compound	space group	measured	theory	total (electronic + ionic) dielectric constant
Sr4Ti3O10	I4/mmm, tetragonal	static permittivity = 76.1 (ceramic, at 2.2 GHz)	r²SCAN+rVV10	156.1
CuTiO3 (copper titanate)	P-1, triclinic	-	r²SCAN and HSE06	22.3